{"compound": "CoPd", "space_group": "P6̄m2, hexagonal", "method": "PBE", "unit-cell volume (2 atoms) [Å³]": 26.90, "volume per atom [Å³]": 13.45}
{"compound": "FeHfCl₆", "space_group": "C2/c, monoclinic", "method": "r2SCAN+U+rVV10", "unit-cell volume [Å³]": 793.3, "number of formula units Z": 4}